Simulation summary

BiK2NpO6 (space group Fm-3m) | r²SCAN (remark: has imaginary modes; without LO-TO splitting) | maximum zone-center phonon frequency (no LO-TO splitting) 728 1/cm
Br6LaMgRb (space group P-31c) | r²SCAN+rVV10 | occupied Br 4p band centre relative to the VBM -0.90 eV